Calculated properties

compound; space group; case; method; remark; result
FePtZnCu; #119; -; DFT-PBEsol; -; ΔHf -0.14 eV per atom
YFe6Ge6; #63; -; DFT-r2SCAN; -; "Ge 4p electron count per atom (filled states) 3.0; occupied Ge 4p band centre relative to EF -4.09 eV"
PrNiGa2; #65; -; DFT-r2SCAN; -; maximum phonon energy 36 meV
Na2MgZrSe4; #10; biaxially strained by +1% in the (010) plane, cell otherwise fixed; DFT-r2SCAN; doubtful; "orientationally averaged electronic relative permittivity εr,∞ 6.498; orientationally averaged refractive index in the long-wavelength limit 2.549"
CsZnBP2O8; #2; -; DFT-r2SCAN; without LO-TO splitting; ω_max(Γ) 1194 cm-1
YPt2ZnGa; #119; -; DFT-r2SCAN; -; "Vzz(Ga) -2.86 ×10²¹ V/m²; (Vxx − Vyy)/Vzz at the Ga site 0.00; magnitude of the Ga quadrupole coupling constant 11.8 MHz; highest-frequency Ga NQR line 5.91 MHz"
Rb2Mg5Tl3; #139; -; DFT-r2SCAN; -; "N_6s(EF) of Tl in states/(eV·Tl atom) 0.026; N_6p(EF) of Tl in states/(eV·Tl atom) 1.31"
V5GaC2; Immm; -; r2SCAN+rVV10; -; "modulus of rigidity (G) 116 GPa; tensile modulus 300 GPa"
Ge2O3(SO4); #31; -; r2SCAN+rVV10; -; "effective mass of holes in the b direction 16 m_e; c-axis hole effective mass 17 m_e; effective mass of holes in the a direction 45 m_e"
La3Cu4Sn4; I-43m; -; PET-OMat-S (machine-learned potential); -; "shear modulus (VRH average) 16.28 GPa; VRH Young's modulus 45.26 GPa; stiffness matrix element C11 95.59 GPa; stiffness matrix element C12 55.29 GPa; stiffness matrix element C44 14.11 GPa; Hill-averaged Poisson ratio 0.390"
BaSrPb4; #11; superlattice with a 2 + 2 repeat; PET-OMAD-S (machine-learned potential); doubtful: it relaxed to a cell whose proportions differ from the given one's by over 8%; K0 30 GPa
Zr5C4N; #166; -; DFT-r2SCAN; -; "superconducting pairing gap 0.056 meV; λL 59 nm; coherence length 1800 nm; electronic specific heat coefficient γ including electron-phonon enhancement 5.6 mJ/(K² mol of formula units); total DOS at the Fermi level (both spins) 0.17 per eV per atom; ħω_p 3.9 eV"